Task: estimate the r²SCAN, for one domain at 0 K result for K3V(O2)4 in I-42m.
Answer: magnitude of d33 along [001] 0.0 pC/N

Q: What does r²SCAN+rVV10, for one domain at 0 K give for AgGaI4 in I-4?
A: The magnitude of d33 along [001] is 0.0 pC/N.

Q: What does a symmetry test for piezoelectricity give for potassium metasilicate in Cmcm?
A: The magnitude of d33 along [001] is 0.0 pC/N, the maximum electromechanical coupling coefficient k_t² is 0.0 %, the largest d33 over all crystal orientations is 0.0 pC/N, the maximum longitudinal piezoelectric stress coefficient is 0.00 C/m2, the highest e31,f of a substrate-clamped film is 0.00 C/m2 and the g33,max is 0 mV m/N.

Task: estimate the r²SCAN, for one domain at 0 K result for wurtz-stannite CdGeLi2O4.
Answer: magnitude of d33 along [001] 11.9 pC/N

Q: What does r²SCAN+rVV10, for one domain at 0 K give for AlI3Li2Te in Cm?
A: The magnitude of d33 along [001] is 1.2 pC/N.

Task: estimate the PBEsol, for one domain at 0 K result for BiBrCl5Li3 in P1.
Answer: magnitude of d33 along [001] 3.8 pC/N

Task: estimate the r²SCAN+rVV10, for one domain at 0 K result for I4Li3Na in Pmn21.
Answer: magnitude of d33 along [001] 30.7 pC/N

Q: What does r²SCAN, for one domain at 0 K give for Na2HPO4 in Pmn21?
A: The magnitude of d33 along [001] is 10.8 pC/N.

Task: estimate the r²SCAN, for one domain at 0 K result for B2K3Nb3O12 in P31m.
Answer: magnitude of d33 along [001] 36.8 pC/N

Q: What does r²SCAN, for one domain at 0 K give for molybdenum(VI) oxide in R3c?
A: The magnitude of d33 along [001] is 7.5 pC/N.

Q: What does r²SCAN, for one domain at 0 K give for MgNa2S4Sn in I-42m?
A: The magnitude of d33 along [001] is 0.0 pC/N.

Task: estimate the r²SCAN, for one domain at 0 K result for lithium strontium germanate in I-42m.
Answer: magnitude of d33 along [001] 0.0 pC/N

Q: What does r²SCAN, for one domain at 0 K give for F6KO5Ta3 in P-6?
A: The magnitude of d33 along [001] is 0.0 pC/N.

Q: What does r²SCAN+rVV10, for one domain at 0 K give for Li2S3Si in Cmc21?
A: The magnitude of d33 along [001] is 7.0 pC/N.